formula	symmetry	case	functional	remark	result	expt.
bcc molybdenum (Mo)	-	-	PBEsol+DMFT	-	electronic heat capacity coefficient γ 1.518 mJ/(mol K²)	Sommerfeld coefficient = 1.83 mJ/(mol K²)
Zn4TaTi5	#123	-	r2SCAN	-	energy above hull 41 meV/atom; cohesive energy 3.90 eV/atom; states at Fermi level 0.57 per eV per atom; unenhanced Sommerfeld coefficient 13.3 mJ/(mol K²); density 7.12 g/cm³; formation energy with spin-orbit coupling -0.174 eV/atom	-
Ti2Ge	#140	(101) facet, 3.9 Å film	PBEsol+DMFT	-	electronic heat capacity coefficient γ 14.274 mJ/(mol K²)	-
Mg2FeCoGe2	Ibam	-	r2SCAN	-	energy above hull 80 meV/atom; cohesive energy 3.60 eV/atom; states at Fermi level 0.26 per eV per atom; unenhanced Sommerfeld coefficient 3.60 mJ/(mol K²); density 5.35 g/cm³	-
Co2Sb3	#167	on the lattice of Mo2Sb3	PBEsol+DMFT	-	electronic heat capacity coefficient γ 14.130 mJ/(mol K²)	-
VNi5	C2/m	-	PBEsol+DMFT	-	electronic heat capacity coefficient γ 17.520 mJ/(mol K²)	-
GaB3P2Sb2	#35	-	r2SCAN	-	lowest optical phonon at the zone centre (negative if imaginary) 105.3 cm⁻¹; heat capacity at constant pressure at 300 K 154.00 J/(mol K); entropy at 298.15 K 158.88 J/(mol K)	-
Ir3MgY2Ge4	#115	-	r2SCAN	-	energy above hull 91 meV/atom; cohesive energy 5.42 eV/atom; states at Fermi level 0.44 per eV per atom; unenhanced Sommerfeld coefficient 10.5 mJ/(mol K²); density 9.69 g/cm³; formation energy with spin-orbit coupling -0.734 eV/atom	-
PaLaK2S4	#10	-	r2SCAN+rVV10	-	energy above hull 53 meV/atom; cohesive energy 5.10 eV/atom; states at Fermi level 0.35 per eV per atom; unenhanced Sommerfeld coefficient 6.56 mJ/(mol K²); density 4.37 g/cm³; formation energy with spin-orbit coupling -1.946 eV/atom	-
NdFeSi	P4/nmm	-	r2SCAN	-	energy above hull 67 meV/atom; states at Fermi level 0.68 per eV per atom; unenhanced Sommerfeld coefficient 4.80 mJ/(mol K²); density 6.42 g/cm³; net moment without 4f moments 0.00 μB per formula unit	-
ZnSc3O	#221	-	PBEsol, harmonic, at constant volume	-	harmonic heat capacity at 298 K by PBEsol 109.0 J/(mol K)	-
Ba2Ca3Al3Ge4	P-62m	-	r2SCAN	-	energy above hull 21 meV/atom; cohesive energy 3.65 eV/atom; states at Fermi level 0.66 per eV per atom; unenhanced Sommerfeld coefficient 18.6 mJ/(mol K²); density 3.85 g/cm³	-
Ga5Co6Cr	#65	-	r2SCAN	-	energy above hull 20 meV/atom; cohesive energy 3.97 eV/atom; states at Fermi level 0.41 per eV per atom; unenhanced Sommerfeld coefficient 11.5 mJ/(mol K²); density 8.96 g/cm³	-
Pt5Mo	#10	-	PBEsol+DMFT	-	electronic heat capacity coefficient γ 17.082 mJ/(mol K²)	-
orthorhombic triiron boride (Fe3B)	-	-	r2SCAN	-	energy above hull 21 meV/atom; cohesive energy 5.21 eV/atom; states at Fermi level 0.43 per eV per atom; unenhanced Sommerfeld coefficient 4.04 mJ/(mol K²); density 7.45 g/cm³	Fe3B (tetragonal, I-4): density = 7.3 g/cm³ (theoretical density)
a-ZnZrGaOx (Zn:Zr:Ga = 65:28:7)	-	-	r2SCAN+rVV10	a learned potential made the glass	vibrational entropy at 300 K 2.65 k_B per atom; zero-point energy 61.3 meV/atom	-
AlLaRu2Ge2	P4mm	-	PBEsol+DMFT	-	electronic heat capacity coefficient γ 9.468 mJ/(mol K²)	-
a-Si–S (24 at.% Si and 76 at.% S)	-	-	r2SCAN+rVV10	a learned potential made the glass	vibrational entropy at 300 K 3.32 k_B per atom; zero-point energy 52.8 meV/atom	-
AuDyGe	#186	-	ab initio molecular dynamics (r2SCAN, at a learned potential's melting point)	-	heat of fusion by ab initio dynamics 87.3 kJ/mol; change of volume on melting 6.8 %; volume of the crystal at the calculated melting point, by ab initio dynamics 22.50 Å³ per atom; density of the melt at the calculated melting point, by ab initio dynamics 9.96 g/cm³; mean diffusion coefficient of the melt's atoms at the calculated melting point, by ab initio dynamics 1.7 10⁻⁵ cm²/s; density of states at the Fermi level of the melt at the calculated melting point, by ab initio dynamics 0.48 per eV and atom	-
TiScO	#129	-	PBEsol+DMFT	-	electronic heat capacity coefficient γ 5.820 mJ/(mol K²)	-
Bi6PtPd	#148	-	r2SCAN+rVV10	-	energy above hull 82 meV/atom; cohesive energy 3.33 eV/atom; states at Fermi level 0.50 per eV per atom; unenhanced Sommerfeld coefficient 9.44 mJ/(mol K²); density 11.77 g/cm³; formation energy with spin-orbit coupling -0.062 eV/atom	-
CaFe2O4-type magnesium aluminate (MgAl2O4)	-	-	r2SCAN	-	vibrational entropy (50 K) 1.4 J/(mol K); vibrational entropy (100 K) 9.8 J/(mol K); vibrational entropy (200 K) 45.5 J/(mol K); vibrational entropy (298 K) 85.4 J/(mol K); vibrational entropy (600 K) 182.7 J/(mol K); vibrational entropy (1000 K) 266.0 J/(mol K)	MgAl2O4 (spinel, Fd-3m): standard entropy = 80.63 J/(mol K) (298 K, calorimetry)
a-TiGeTaOx (Ti:Ge:Ta = 46:33:21)	-	-	r2SCAN+rVV10	a learned potential made the glass	vibrational entropy at 300 K 2.23 k_B per atom; zero-point energy 75.9 meV/atom	-
Al3Cu2NiTiHf2	#38	-	r2SCAN	-	energy above hull 19 meV/atom; cohesive energy 5.01 eV/atom; states at Fermi level 0.42 per eV per atom; unenhanced Sommerfeld coefficient 8.91 mJ/(mol K²); density 8.07 g/cm³; formation energy with spin-orbit coupling -0.500 eV/atom	-